Simulation summary

| Formula | Symmetry | Theory | Mean field temperature [K] | Curie Weiss temperature [K] | Magnon bandwidth [meV] |
|---|---|---|---|---|---|
| Ge1 K1 Se3 V1 | P21/m, monoclinic | r²SCAN+rVV10 | 855 | 855 | 389 |
| Nb6CrGa | Pm-3 | r2SCAN | 928 | 928 | 275 |